Simulation summary

Task: estimate the DFT-r2SCAN result for MnIn4SnS8 (R3m) (at 300 K) (remark: metallic, and in good metals electrons carry most of the heat; the lattice part leaves out scattering by electrons, so may be too high).
Answer: lattice thermal conductivity along the a axis 2.3 W/m·K, b-axis lattice thermal conductivity 2.3 W/m·K and κL along c 1.9 W/m·K

Task: estimate the DFT-r2SCAN result for NdBi2O4Br (P4/mmm) (for T = 600 K).
Answer: phonon thermal conductivity (κph) 2.9 W/m·K, isotope-pure lattice thermal conductivity (LTC) 2.9 W/m·K, lattice thermal conductivity at a grain size of 100 nm 2.4 W/m·K, phonon thermal diffusivity Dph 1.3 mm²/s, volumetric heat capacity at constant volume 2.19 MJ/(m³ K) and anharmonic linewidth/frequency (heat-capacity-weighted, %) 7.0

Task: estimate the r2SCAN+U result for MnBO3 (C2/c) (for T = 300 K).
Answer: phonon thermal conductivity (κph) 16 W/m·K, isotope-pure lattice thermal conductivity (LTC) 16 W/m·K, lattice thermal conductivity at a grain size of 100 nm 11 W/m·K, phonon thermal diffusivity Dph 5.5 mm²/s, volumetric heat capacity at constant volume 2.81 MJ/(m³ K) and anharmonic linewidth/frequency (heat-capacity-weighted, %) 0.96

Q: What does DFT-r2SCAN give for EuZnSbF (P4/nmm) (at 300 K)?
A: The lattice thermal conductivity along the a axis is 2.7 W/m·K, the b-axis lattice thermal conductivity is 2.7 W/m·K and the κL along c is 2.1 W/m·K.